| compound | space group | theory | remark | result |
|---|---|---|---|---|
| 2H-NbSe2 | P63/mmc | r2SCAN+rVV10 | - | cell volume 134.0 Å³; number of atoms in the cell 6 |
| LaNiCu2 | Pmma, no. 51 | r2SCAN+rVV10 | - | volume of the unit cell 134.6 Å³; number of atoms in the cell 8; volume per atom 16.82 Å³ |
| NaMnSi2O6 | C2/c | DFT (r2SCAN) | - | volume of the conventional unit cell 424.4 Å³; number of atoms in the cell 40; volume per atom 10.61 Å³ |
| Hf5O2 | C2/c, no. 15 | DFT (r2SCAN) | - | unit cell volume (Z = 4) 457.5 Å³ |
| cubic germanium telluride | Fm-3m, no. 225 | DFT-PBEsol | - | volume of the conventional unit cell (8 atoms) 204.4 Å³ |
| B2 PdMg | - | DFT-PBE | - | volume of the conventional unit cell 32.29 Å³; number of formula units Z 1 |
| hexagonal delafossite ScCuO2 | - | PET-OMat-S+D3(BJ) (machine-learned potential) | - | unit cell volume 101.9 Å³; number of atoms in the cell 8 |
| Th2O2S | P-3m1, no. 164 | DFT-PBEsol | - | unit cell volume 353.2 Å³; number of atoms in the cell 20; volume per atom 17.66 Å³ |
| greenockite (cadmium sulfide) | - | rSCAN | - | unit cell volume (Z = 2) 100.9 Å³ |
| LaIr2Ge2 | P4/nmm, no. 129 | DFT (r2SCAN) | - | unit cell volume (10 atoms) 187.1 Å³ |
| Ag2SiSe2Te | Cmc21, no. 36 | DFT (LDA) | - | unit cell volume (Z = 4) 606.0 Å³; volume per atom 25.25 Å³ |
| CuH2 | P42/mnm, no. 136 | DFT (LDA) | - | volume of the unit cell 41.87 Å³; number of formula units Z 2; volume per atom 6.979 Å³ |
| FeSb2 | I4/mcm | hybrid DFT (HSE06) | doubtful | unit cell volume (Z = 4) 253.8 Å³; volume per atom 21.15 Å³ |
| tricopper arsenide | Pm-3n, no. 223 | DFT-PBEsol | - | cell volume V (Z = 2) 102.2 Å³ |
| FeCoPt | P-6m2, no. 187 | SevenNet-l3i5 (machine-learned potential) | - | cell volume (3 atoms) 38.03 Å³ |
| Rb2ZnGeTe4 | C2, no. 5 | DFT (r2SCAN) | - | conventional cell volume (Z = 2) 621.0 Å³ |
| Cs3TaS4 | I-43m, no. 217 | hybrid DFT (HSE06) | - | volume of the conventional unit cell 614.2 Å³; number of formula units Z 2; volume per atom 38.39 Å³ |
| Pb2Cd3S4Se | R3m, no. 160 | DFT (r2SCAN) | - | unit cell volume (hexagonal axes, 30 atoms) 890.2 Å³ |
| BaCuTeF | P4/nmm | r2SCAN+D3(BJ) | - | cell volume 180.6 Å³; number of atoms in the cell 8 |
| Be2CdHgS4 | I-4 | hybrid DFT (HSE06) | - | cell volume 304.7 Å³; number of formula units Z 2; volume per atom 19.05 Å³ |
| KAl2SbO6 | P2/m, no. 10 | DFT (r2SCAN) | - | volume of the unit cell (Z = 6) 802.8 Å³ |
| La4Sn3PbO4 | I4mm | DFT (r2SCAN) | - | conventional cell volume (Z = 2) 568.3 Å³ |
| ScSbSe | P4/nmm | DFT-PBEsol | - | unit-cell volume (6 atoms) 139.1 Å³ |
| Co2PdPtNi8 | C2/m, no. 12 | MACE-MPA-0 (machine-learned potential) | - | cell volume (Z = 2) 283.5 Å³; volume per atom 11.81 Å³ |
| carbon dioxide | P42/mnm, no. 136 | SevenNet-0+D3(BJ) (machine-learned potential) | - | cell volume 86.35 Å³; number of formula units Z 2; volume per atom 14.39 Å³ |
| AlGa | R-3m | PBEsol+SOC | - | conventional cell volume (hexagonal axes) 100.3 Å³; number of atoms in the cell 6 |
| Li4BrCl3 | Pm-3m | DFT-PBEsol | - | unit-cell volume 137.3 Å³; number of formula units Z 1 |
| BeCd2SeTe2 | Imm2, no. 44 | PET-OMAD-S+D3(BJ) (machine-learned potential) | - | cell volume 321.3 Å³; number of atoms in the cell 12 |
| Ba3Hf2O7 | I4/mmm | SevenNet-l3i5 (machine-learned potential) | - | cell volume (Z = 2) 388.5 Å³ |
| NiPt6Ge | Fmmm, no. 69 | DFT (r2SCAN) | - | cell volume (32 atoms) 471.7 Å³ |
| InGaNBi | P3m1, no. 156 | HSE12s | - | unit cell volume 92.46 Å³; number of formula units Z 1; volume per atom 23.11 Å³ |
| TlCrS2 | R-3m, no. 166 | DFT-PBE | - | conventional cell volume (hexagonal axes, Z = 3) 251.3 Å³ |